First-principles data

1. Ga2Ge2As [I41/amd, #141], (105) slab: r2SCAN workfunction 4.34 eV
2. CrN2 [P-6m2, #187], absolute temperature 300 K: r2SCAN wavenumber below which modes carry 50% of the heat in a polycrystal with 100 nm grains 287 cm-1, wavenumber below which modes carry 90% of the heat in a polycrystal with 100 nm grains 448 cm-1
3. ScNi2 [Fd-3m], (111) surface, ending in half a plane of Sc over Ni: r2SCAN workfunction 3.84 eV
4. VNi7As2 [I4/mmm]: r2SCAN + spin-orbit coupling V orbital moment for magnetization along the c axis -0.002 μ_B